First-principles data

| crystal | symmetry | functional | result |
|---|---|---|---|
| PaC<sub>2</sub> | I4/mmm | DFT (r2SCAN) | electronic density of states N(E<sub>F</sub>) with SO coupling 0.80 per eV per atom |
| BiBa<sub>4</sub>As<sub>2</sub> | I-42d | r2SCAN+rVV10 | electronic density of states N(E<sub>F</sub>) with SO coupling 0.83 per eV per atom |
| Au<sub>2</sub>Ag<sub>2</sub>ZrMg<sub>2</sub>Sc | P-4m2 | DFT (r2SCAN) | electronic density of states N(E<sub>F</sub>) with SO coupling 0.59 per eV per atom |
| MgZr2Ir2 | Immm | DFT (r2SCAN) | electronic density of states N(E<sub>F</sub>) with SO coupling 0.74 per eV per atom; cohesive energy with SOC 5.88 eV per atom |
| Ir<sub>2</sub>Ru<sub>6</sub>Cr | C2/m | DFT (r2SCAN) | electronic density of states N(E<sub>F</sub>) with SO coupling 0.86 per eV per atom; cohesive energy with SOC 5.90 eV per atom |
| Hf<sub>2</sub>PSe<sub>2</sub> | R-3m | r2SCAN+rVV10 | electronic density of states N(E<sub>F</sub>) with SO coupling 0.25 per eV per atom |
| CuPt<sub>9</sub>Fe<sub>2</sub> | P4/mmm | DFT (r2SCAN) | electronic density of states N(E<sub>F</sub>) with SO coupling 0.75 per eV per atom; cohesive energy with SOC 5.18 eV per atom |
| GaPt<sub>6</sub>Co | P4/mmm | DFT (r2SCAN) | electronic density of states N(E<sub>F</sub>) with SO coupling 0.83 per eV per atom |
| AgTe<sub>2</sub>S | Cm | r2SCAN+rVV10 | electronic density of states N(E<sub>F</sub>) with SO coupling 0.35 per eV per atom |
| In<sub>3</sub>Te | Imma | r2SCAN+rVV10 | electronic density of states N(E<sub>F</sub>) with SO coupling 0.36 per eV per atom |
| Hf2AlSi2 | Immm | DFT (r2SCAN) | electronic density of states N(E<sub>F</sub>) with SO coupling 0.38 per eV per atom; cohesive energy with SOC 5.66 eV per atom |
| VTa<sub>12</sub> | R-3m | DFT (r2SCAN) | electronic density of states N(E<sub>F</sub>) with SO coupling 0.75 per eV per atom; cohesive energy with SOC 7.22 eV per atom |
| Pt<sub>7</sub>ZnGe<sub>2</sub>Bi<sub>2</sub> | I4/mmm | DFT (r2SCAN) | electronic density of states N(E<sub>F</sub>) with SO coupling 0.45 per eV per atom |
| ReTl<sub>2</sub>KCl<sub>8</sub> | P2/m | r2SCAN+rVV10 | electronic density of states N(E<sub>F</sub>) with SO coupling 0.18 per eV per atom |
| Ta<sub>2</sub>GaAu<sub>2</sub>Se<sub>4</sub> | P3m1 | r2SCAN+rVV10 | electronic density of states N(E<sub>F</sub>) with SO coupling 0.43 per eV per atom |
| Sn<sub>6</sub>Ti<sub>6</sub>Zr | P6/mmm | DFT (r2SCAN) | electronic density of states N(E<sub>F</sub>) with SO coupling 0.46 per eV per atom |
| CuIrRhHf | Pmmm | DFT (r2SCAN) | electronic density of states N(E<sub>F</sub>) with SO coupling 0.92 per eV per atom; cohesive energy with SOC 6.06 eV per atom |
| RaGdB12 | P4/mmm | DFT (r2SCAN) | electronic density of states N(E<sub>F</sub>) with SO coupling 0.09 per eV per atom |
| Cs2Cu2IrO6 | R-3m | DFT (r2SCAN) | electronic density of states N(E<sub>F</sub>) with SO coupling 0.47 per eV per atom |
| TaTi<sub>4</sub>C<sub>5</sub> | I4/m | DFT (r2SCAN) | electronic density of states N(E<sub>F</sub>) with SO coupling 0.20 per eV per atom; cohesive energy with SOC 7.39 eV per atom |
| In<sub>2</sub>PdBiS<sub>6</sub> | P2<sub>1</sub>/m | r2SCAN+rVV10 | electronic density of states N(E<sub>F</sub>) with SO coupling 0.09 per eV per atom |
| BiSnRh<sub>2</sub> | P-6m2 | DFT (r2SCAN) | electronic density of states N(E<sub>F</sub>) with SO coupling 0.46 per eV per atom |
| TiNp<sub>3</sub>Li<sub>4</sub>S<sub>8</sub> | R-3m | DFT (r2SCAN) | electronic density of states N(E<sub>F</sub>) with SO coupling 0.19 per eV per atom |
| Al<sub>2</sub>Pd<sub>9</sub>Sb | P4/mmm | DFT (r2SCAN) | electronic density of states N(E<sub>F</sub>) with SO coupling 0.60 per eV per atom |
| Rh<sub>4</sub>LaBa<sub>2</sub>Sb<sub>3</sub> | P-4m2 | DFT (r2SCAN) | electronic density of states N(E<sub>F</sub>) with SO coupling 0.56 per eV per atom |
| IrRu<sub>3</sub>Sc<sub>2</sub> | P6<sub>3</sub>/mmc | DFT (r2SCAN) | electronic density of states N(E<sub>F</sub>) with SO coupling 0.82 per eV per atom; cohesive energy with SOC 6.00 eV per atom |
| V<sub>5</sub>PtTe<sub>12</sub> | Cm | r2SCAN+rVV10 | electronic density of states N(E<sub>F</sub>) with SO coupling 0.44 per eV per atom |
| Ag<sub>2</sub>I<sub>2</sub>Cl<sub>5</sub> | C2/m | r2SCAN+rVV10 | electronic density of states N(E<sub>F</sub>) with SO coupling 0.40 per eV per atom |
| AuCuTi<sub>4</sub>N<sub>2</sub> | P-6m2 | DFT (r2SCAN) | electronic density of states N(E<sub>F</sub>) with SO coupling 0.35 per eV per atom |
| Mn<sub>2</sub>WTi | Fm-3m | DFT (r2SCAN) | electronic density of states N(E<sub>F</sub>) with SO coupling 0.22 per eV per atom; cohesive energy with SOC 4.75 eV per atom |
| CrMo<sub>5</sub>W<sub>6</sub> | P-1 | DFT (r2SCAN) | electronic density of states N(E<sub>F</sub>) with SO coupling 0.48 per eV per atom |
| CrBi<sub>2</sub>Se<sub>4</sub> | C2/m | r2SCAN+rVV10 | electronic density of states N(E<sub>F</sub>) with SO coupling 0.23 per eV per atom |